Simulation summary

At the PET-OMat-S (machine-learned potential) level, Ba₄Si₂Te₅S₃ (P1, no. 1) shows a cell volume V of 511.1 Å³ and a number of atoms in the cell of 14. According to MACE-MPA-0+D3(BJ) (machine-learned potential), HfZr₃S₃Se₅ (P3m1, no. 156) has a unit cell volume of 281.7 Å³ and a number of formula units Z of 1. At the r2SCAN level, Ti₂Nb₃C (I4/mmm, no. 139) shows a conventional cell volume (12 atoms) of 192.2 Å³. According to r2SCAN+D3(BJ), Ca₂AlO₄ (I4/mmm, no. 139) has a cell volume V (Z = 2) of 158.2 Å³. According to PBE, HfMoTiN₃ (P3m1, no. 156) has a cell volume (6 atoms) of 63.54 Å³. At the r2SCAN+D3(BJ) level, TaNbS₂Se₂ (P3m1, no. 156) shows a unit cell volume (12 atoms) of 250.3 Å³. According to PBEsol, Au3CuSn3 (R-3) has a unit cell volume (hexagonal axes, 42 atoms) of 899.5 Å³ and a volume per atom of 21.42 Å³. According to PBEsol, Y₂Cu₂In (Immm, no. 71) has a volume of the unit cell of 204.5 Å³ and a number of formula units Z of 2. According to PET-OMat-S (machine-learned potential), LaSbFe₂O₆ (R32, no. 155) has a unit cell volume (hexagonal axes) of 368.3 Å³ and a number of formula units Z of 3. At the HSE06 level, MnRu₂Sb (Fm3̄m, no. 225) shows a conventional cell volume (16 atoms) of 238.4 Å³. According to r2SCAN, Zn₂ZrN₂ (P3̄m1, no. 164) has a cell volume V of 63.12 Å³ and a number of formula units Z of 1. According to r2SCAN+rVV10, La₄RuSe₂S (P2/m, no. 10) has a unit cell volume (8 atoms) of 219.3 Å³ and a volume per atom of 27.41 Å³. At the r2SCAN+rVV10 level, RbTiI3 (P63/mmc) shows a volume of the unit cell of 377.5 Å³ and a number of atoms in the cell of 10. According to PBEsol, Au₃Zn (R3̄m, no. 166) has a cell volume V (hexagonal axes, 12 atoms) of 197.6 Å³ and a volume per atom of 16.47 Å³. At the r2SCAN level, Cd₅SeTe₄ (I4̄m2, no. 119) shows a conventional cell volume of 677.8 Å³ and a number of formula units Z of 2. At the r2SCAN level, Cr₅C₂Se (Cmmm, no. 65) shows a conventional cell volume of 208.8 Å³ and a number of atoms in the cell of 16. At the r2SCAN+rVV10 level, Al₂TaSe₄ (P3̄m1, no. 164) shows a volume of the unit cell of 161.2 Å³ and a number of formula units Z of 1. According to r2SCAN, KZrS₂ (R3̄m, no. 166) has a cell volume V (hexagonal axes) of 270.0 Å³ and a number of atoms in the cell of 12. At the r2SCAN level, In₂AlSb₃ (P3m1, no. 156) shows a unit cell volume (6 atoms) of 199.4 Å³. At the PET-OMat-S (machine-learned potential) level, Ba2Ag6In (P-3m1) shows a conventional cell volume (9 atoms) of 232.7 Å³. At the HISS+SOC level, LiSrSb (P4/nmm) shows a unit cell volume of 166.3 Å³ and a number of formula units Z of 2. According to r2SCAN, Sr₃SSe₂ (Immm, no. 71) has a volume of the unit cell of 358.0 Å³ and a number of formula units Z of 2. At the HISS level, Hf4Zr2InBi2 (Amm2) shows a unit cell volume (18 atoms) of 413.2 Å³ and a volume per atom of 22.95 Å³. According to PBEsol, MnFe3CoNi (Amm2) has a unit cell volume of 130.1 Å³ and a number of atoms in the cell of 12.